{"formula": "Y2Si2O7", "sg": "P21/m", "case": "(103) surface, ending in Si (out of SiO2) over half a plane of Y2O3, 2 O (out of SiO2) and SiO2, from the bulk band edges", "xc": "hybrid DFT (HSE06)", "surface ionization energy [eV]": 6.85}
{"formula": "InAlSe3", "sg": "No. 36", "case": "T/K = 600", "xc": "r2SCAN+rVV10", "median free path (heat carriers) [nm]": 31, "median speed (heat carriers) [km/s]": 2.0, "median lifetime (heat carriers) [ps]": 12}
{"formula": "MnP-type nickel monosilicide", "case": "uniaxial strain ε = +2.25% along [010]", "xc": "DFT (r2SCAN)", "electron-phonon coupling constant λ": 0.200, "electrons' mean free path at 300 K [nm]": 16.29}
{"formula": "antifluorite magnesium silicide", "case": "uniaxial strain ε = +1.2% along [001]", "xc": "PET-OMAD-S (machine-learned potential)", "energy relative to the unstrained cell [meV/atom]": 0.914, "uniaxial stress, positive in tension [GPa]": 1.168}
{"formula": "a-Hf0.1667Si0.1667O0.6667", "case": "point defect Ge_{Si}", "xc": "hybrid DFT (HSE06)", "remark": "this method missed its lab check; a learned potential made the glass", "standard deviation over sites of the vertical level above valence band (charge -1 to 0) [eV]": 0.63, "standard deviation over sites of the vertical level above valence band (charge -2 to -1) [eV]": 0.25}
{"formula": "CsHoS2", "sg": "No. 194", "xc": "r2SCAN+rVV10", "remark": "4f levels left out", "gap slope with pressure [meV/GPa]": -38.6, "calculated gap slope with log volume [eV]": 1.88, "hydrostatic bulk modulus [GPa]": 48.7}
{"formula": "β-molybdenum disilicide", "sg": "No. 180", "case": "electron carriers", "xc": "r2SCAN with spin–orbit coupling", "remark": "The undoped crystal's own electrons and holes change the coefficient by 10 μV/K or more up to 10¹⁹ per cm³ at 300 K, up to 10²⁰ at 600 K and up to 10²⁰ at 900 K, and the second set's often at heavier doping and lower temperature too. Those values, of which some even have their sign reversed, hang on the gap, and on giving electrons and holes the same relaxation time. HSE06 gives these bands a gap of 0.54 eV", "Seebeck coefficient at 300 K (doping 1e+18 per cm³) [μV/K]": -159, "Seebeck coefficient at 300 K (doping 1e+19 per cm³) [μV/K]": -270, "Seebeck coefficient at 300 K (doping 1e+20 per cm³) [μV/K]": -112, "Seebeck coefficient at 300 K (doping 1e+21 per cm³) [μV/K]": -25}
{"formula": "SrAg2Ge2", "sg": "No. 139", "case": "hole-type charge carriers", "xc": "r2SCAN with spin–orbit coupling", "remark": "The undoped crystal's own electrons and holes change the coefficient by 10 μV/K or more up to 10²⁰ per cm³ at 300 K, up to 10²¹ at 600 K and up to 10²¹ at 900 K, and the second set's often at heavier doping and lower temperature too. Those values hang on the overlap, and on giving electrons and holes the same relaxation time. r2SCAN can close a real gap", "highest power factor over relaxation time (300 K) [×10¹⁰ W/(m K² s)]": 0.23, "highest power factor over relaxation time (600 K) [×10¹⁰ W/(m K² s)]": 0.79, "highest power factor over relaxation time (900 K) [×10¹⁰ W/(m K² s)]": 1.5}
{"formula": "Zr5Nb", "sg": "P-62m", "xc": "DFT (r2SCAN)", "colour CIELAB (L*)": 84, "colour CIELAB (a*)": -1, "colour CIELAB (b*)": 2, "colour CIELAB (C*)": 2}
{"formula": "ScFeCo2C", "sg": "No. 123", "xc": "DFT (r2SCAN)", "bulk modulus [GPa]": 166}
{"formula": "VRu2Si", "sg": "P4/mmm", "case": "Ta substituting for V, 1 in 8", "xc": "DFT (PBEsol)", "remark": "doubtful", "net spin moment of the cell [μB]": 5.628}
{"formula": "amorphous Zr53Ta47 oxide", "xc": "r2SCAN+rVV10", "remark": "a learned potential made the glass", "Cahill-Pohl minimum thermal conductivity at 300 K [W/(m K)]": 0.89, "Cahill-Pohl minimum thermal conductivity at high temperature [W/(m K)]": 0.98, "longitudinal speed of sound [km/s]": 4.73, "transverse speed of sound [km/s]": 2.50}
{"formula": "chromium tetrafluoride (CrF4)", "sg": "No. 15", "xc": "r2SCAN+U+rVV10", "net moment [μB per atom]": 0.00}
{"formula": "CaScF5", "sg": "No. 71", "xc": "DFT (r2SCAN)", "mean Bader basin volume (Ca) [Å³]": 12.8, "mean Bader basin volume (Sc) [Å³]": 8.0, "mean Bader basin volume (F) [Å³]": 17.7}
{"formula": "N in place of Si at the interface of MoSi2(001) on Si(110)", "case": "1.59×10¹⁴ per cm²", "xc": "hybrid DFT (HSE06)", "remark": "another sort of site lies lower; the contact is strongly strained; a lone dopant may differ; an idealized interface; the same calculation in r2SCAN failed its lab check", "energy relative to the main interface site (in place of Si, in the interior of Si) [eV]": 1.99, "energy relative to the main interface site (in place of Si, in the second atomic layer of Si) [eV]": 0.00, "energy relative to the main interface site (as an interstitial, in the interface) [eV]": -0.66, "energy relative to the main interface site (in place of Si, in the interior of MoSi2) [eV]": 4.48}
{"formula": "PtAuGa2", "sg": "Pmc21", "xc": "DFT (r2SCAN)", "energy of formation [eV per atom]": -0.48}